At the r²SCAN+rVV10 level, monoclinic LaAgBr4 (C2/m) shows an E_above_hull of 100 meV atom⁻¹, an atomization energy per atom of 3.80 eV atom⁻¹ and a D_calc of 4.88 g/cc. According to r2SCAN meta-GGA, the (411) surface of Mg5Tl2Ga (I4/mcm) has a WF of 3.77 eV. At the r²SCAN+rVV10 level, monoclinic Pt(NO3)2 (P21/c) (for T = 300 K) shows an isochoric heat capacity Cv of 2.10 MJ/(m³ K). In the lab, Ti2O3 (β, R-3c) shows a formation enthalpy of -1520.9 kJ/mol (298 K). According to r²SCAN+U, orthorhombic Ti2O3 (Cmcm) has a formation enthalpy of -3.06 eV atom⁻¹. At the revTPSS level, trigonal SnSi7 (P3m1) (under biaxial strain of +3.6% in the (0001) plane, other dimensions fixed) shows a N(E) within ~0.2 eV of E_F of 0.065 states/eV per atom. According to DFT (PBEsol), tetragonal KTlH2Br4 (I422) (fixed KTlH2Cl4 cell) has a lowest q = 0 optical phonon frequency ν_opt (minus sign if imaginary) of 13.77 cm^-1, an ε_∞ (isotropic average) of 4.359, a directionally averaged long-wavelength refractive index of 2.088 and a birefringence n_∥ − n_⊥ relative to the optic axis of -0.189. According to r²SCAN with HSE06 band edges, the Sn vacancy (V_Sn) in orthorhombic SrSnO3 (Cmcm) has an emission FWHM at room temperature for electron capture in charge state 0 of 0.70 eV. According to HSE06 hybrid DFT, Cr incorporated on the Ga sublattice (Cr_Ga) in α′-Ga2S3 (Cc) (4a position with (x, y, z) = (0.16, 0.4, 0.49)) has a (+1/0) level relative to the valence band maximum of 0.28 eV, a (+1/0) level's depth below the conduction band minimum of 2.67 eV, a (0/−1) level relative to the valence band maximum of 1.37 eV and a (0/−1) level's depth below the conduction band minimum of 1.58 eV. At the r2SCAN meta-GGA level, MnPt6Cu (Fm-3m) shows a D_calc of 18.20 g/cc and an atomization energy per atom of 5.46 eV atom⁻¹. According to r2SCAN meta-GGA, orthorhombic Cr2FeN (Cmcm) has an average partial charge on chromium by Bader partitioning of 0.83 e, an average partial charge on iron by Bader partitioning of -0.13 e and an average partial charge on nitrogen by Bader partitioning of -1.53 e. According to r2SCAN meta-GGA, Mg2SnS (R-3m) has a bulk modulus K of 61 GPa. At the r2SCAN meta-GGA level, monoclinic La6RhPt2 (P21/c) shows an E_above_hull of 29 meV atom⁻¹, an atomization energy per atom of 5.27 eV atom⁻¹, a D_calc of 7.82 g/cc and a formation energy with SOC of -0.774 eV atom⁻¹. At the DFT (PBEsol) level, monoclinic Li4Sr4As3P (Pm) shows an electron band mass of 0.48 m0. At the HSE06 hybrid DFT level, tetragonal Sr2CdH4F2 (I4/mmm) shows a theoretical minimum direct energy gap of 3.99 eV. At the CAM-B3LYP level, V substituting for W in K3HWOS4 (Pmn21) (1 in 4) (remark: doubtful) shows a theoretical maximum bandgap in the neighbourhood of the Fermi energy of 3.816 eV. According to SCAN+rVV10, P substituting for C (next to 1 Si, 2 Ti and 1 W) in WTi2SiC4 (Pm) (1 in 16) (remark: doubtful: it includes the strain energy of another functional's geometry) has an energy of substitution of 0.11 eV. At the r²SCAN+U level, monoclinic VH2P3O10 (P21/c) shows a Curie temp. of 1.7 K, a mean-field ordering temperature of 2.8 K, a Curie–Weiss temperature of 2.8 K, a magnon bandwidth W of 1.5 meV, a quadratic spin-wave dispersion coefficient of 2.8 meV Å² and a magnetic exchange stiffness (A_ex) of 0.01 pJ/m. According to r2SCAN meta-GGA, orthorhombic Ta3Nb3B4 (Amm2) has an imaginary part of the interband dielectric function at 0.5 eV of 37, an imaginary part of the interband dielectric function at 0.75 eV of 34, an imaginary part of the interband dielectric function at 1 eV of 35, an imaginary part of the interband dielectric function at 1.25 eV of 35, an imaginary part of the interband dielectric function at 1.5 eV of 29 and an imaginary part of the interband dielectric function at 2 eV of 23. According to r²SCAN+rVV10, hexagonal AlSe (P63mc) (for T = 300 K) has a median speed of heat-carrying phonons along the lowest-κ direction of 1.4 km s⁻¹ and a κ-weighted median phonon lifetime for transport along the least conductive direction of 66 ps. According to r²SCAN+rVV10, monoclinic Rb2ZrTe3 (P21/c) has a valence-band separation E_v1 − E_v2 of 0.00 eV. According to r2SCAN meta-GGA, hexagonal LaCuSb (P63/mmc) has a stiffness matrix element C11 of 132 GPa, a stiffness matrix element C12 of 37.6 GPa, a stiffness matrix element C13 of 49.9 GPa, a stiffness matrix element C33 of 103 GPa and a stiffness matrix element C44 of 54.5 GPa. According to r²SCAN+rVV10, Cs3Ac3PuS8 (R-3m) has an electron band mass of 20.00 m0. At the r²SCAN+rVV10 level, Fm-3m Cu(100) on Fd-3m ZnAl2S4(100) (remark: this method failed a lab check: work of separation) shows a work of separation of 1.43 J m-2. According to r2SCAN meta-GGA, a monoclinic Fe3Ga4(1 1 -1) slab (C2/m) has a WF of 4.10 eV. At the WC level, tetragonal Hf2WAg (P4/mmm) shows a N(E) within ~0.2 eV of E_F of 0.803 states/eV per atom and an average Fermi velocity of 4.135 10⁵ m/s. At the DFT (PBEsol) level, a rhombohedral Li2HCl(11-20) slab (R-3m) (8.3 Å thick layer) shows a surface EA of 1.79 eV. According to r2SCAN meta-GGA, monoclinic SrAgF5 (C2/c) has an average partial charge on silver by Bader partitioning of 1.62 e, an average partial charge on strontium by Bader partitioning of 1.75 e and an average partial charge on fluorine by Bader partitioning of -0.67 e. According to r2SCAN meta-GGA, tetragonal ScNi15Ge4 (P4/mmm) has a magnetization of 0.066 T and a spin polarization at the Fermi level of -56 %. At the r2SCAN meta-GGA level, cubic WFe2 (Fd-3m) shows a net spin moment of 1.66 μB/atom. At the r2SCAN meta-GGA level, MgNi7B3 (I41/amd) shows an unscreened plasma frequency of 2.23 eV, a √⟨v_F²⟩ of 1.88 ×10⁵ m/s, a ρ_0λ product of 20.9 ×10⁻¹⁶ Ω m², an ω_p,min of 2.19 eV, an ω_p,max of 2.25 eV and a ρλ product along the best axis of 20.0 ×10⁻¹⁶ Ω m². According to r²SCAN+U, a rhombohedral TiTa3O6(10-11) slab (R-3) (O-terminated, with O and Ta beneath) has a theoretical E_gap at the surface of 0.74 eV. At the r2SCAN meta-GGA level, Nb7Ir2B10 (Cmmm) shows a D_calc of 9.35 g/cc, a ΔE vs. competing phases of 42 meV atom⁻¹, an atomization energy per atom of 7.13 eV atom⁻¹ and an electronic density of states at the Fermi level N(E_F) of 0.52 per eV per atom.